Calculated properties

Within PBEsol, B2 VMn is found to have a D(E) averaged from about 0.2 eV below to about 0.2 eV above EF of 0.351 states/eV per atom, a Fermi velocity averaged over the Fermi surface of 5.314 10⁵ m/s, a shear modulus (VRH average) of 127.9 GPa, a Hill Young's modulus EH of 330.6 GPa, a c11 of 532.9 GPa and a c12 of 131.9 GPa.
Within PBEsol, Cd3SnSe4 in P4/mmm is found to have a D(E) averaged from about 0.2 eV below to about 0.2 eV above EF of 0.166 states/eV per atom, a shear modulus (VRH average) of 28.99 GPa, a Hill Young's modulus EH of 75.95 GPa, a c11 of 98.88 GPa, a c12 of 59.89 GPa and a c13 of 38.18 GPa.